At the r²SCAN with the coupling to phonons level, tetragonal technetium ruthenium silicide Tc2RuSi2 in I4/mmm shows a linear specific heat coefficient at the r2SCAN level of 7.39 mJ/(mol K²). At the DFT (PBE) level, rhombohedral CuZnNI in R3m shows a formation enthalpy of 0.46 eV/atom. At the r2SCAN meta-GGA level, V4Al in Immm shows a magnetization M of 0.00 Bohr magnetons per atom. According to DFT (PBEsol), trigonal aluminum gallium nitride Al5GaN6 in P31m has an average electron effective mass of 0.29 m0. According to DFT (PBEsol), B32 LiZn (+3.6% shear, axes [001] and [110]) has an average DOS within approximately ±0.2 eV of the Fermi level of 0.305 states/eV per atom, an avg. Fermi velocity vF of 10.10 10⁵ m/s, a direction-averaged Drude plasma frequency of 7.965 eV, an orientation-averaged ρλ product of 8.291 10⁻¹⁶ Ω m², a strain energy of 2.753 meV per atom and a shear stress of 1.859 GPa. According to rSCAN, rhombohedral scandium gallium nitride ScGaN2 in R3m (at the lattice parameters of ScInN2) has a hole effective mass mh* harmonically averaged over directions of 0.793 m0. According to DFT-LDA, tetragonal In2AlP2As in I-4m2 has an average electron effective mass of 0.08 m0. According to r²SCAN+rVV10, BaSrTiGeO6 in Pmmm has a V/N of 11.8 Å3/atom. At the r2SCAN meta-GGA level, orthorhombic sodium manganese indium sulfide NaMnInS3 in Cmcm shows a net magnetization per magnetic atom after relaxation of the spin directions of 0.00 Bohr magnetons. According to r²SCAN+rVV10, tetragonal CsPb2Cl5 has a crystal density of 5.08 g cm⁻³, an energy above the lowest-energy combination of other phases of -20 meV per atom and a cohesive energy (E_coh) of 3.40 eV/atom. According to DFT (PBEsol), trigonal Ni-Cu-Sn compound NiCuSn2 in P-3m1 has an average DOS within approximately ±0.2 eV of the Fermi level of 0.385 states/eV per atom, an avg. Fermi velocity vF of 8.651 10⁵ m/s, a direction-averaged Drude plasma frequency of 7.050 eV, a bare in-plane plasma frequency ωp,ab of 7.576 eV, a c-axis Drude plasma frequency of 5.857 eV and an orientation-averaged ρλ product of 9.404 10⁻¹⁶ Ω m². According to HSE06 hybrid DFT, Sb2O3 in Pnma has a formation enthalpy of -1.27 eV/atom. In the lab, Sb4O6 (solid I) shows a formation enthalpy of -1417.1 kJ/mol (298 K). At the PET-MAD-S 1.6+D3(BJ) (machine-learned potential) level, a two-dimensional crystal of bulk Janus 3R-MoSSe (2-layer slab) shows a cleavage energy of 0.49 J/m^2. According to MEAM (force field), rocksalt TiC (-0.8% (110) biaxial strain) has a frequency of the lowest Γ-point optical mode (negative values denote imaginary frequencies) of 682.9 cm-1. According to DFT (PBE), ZrGeTe in Cmcm has a crystal density of 6.07 g cm⁻³, an energy above the lowest-energy combination of other phases of 8 meV per atom, a cohesive energy (E_coh) of 4.90 eV/atom and a density of states at the Fermi energy of 0.25 per eV per atom. Experimentally, ZrGeTe (tetragonal, P4/nmm) has a density of 7.51 g/cm³ (directly measured, not X-ray). According to r²SCAN+rVV10, hexagonal Hf5Ge3B in P6_3/mcm has a magnetization M of 0.00 Bohr magnetons per atom.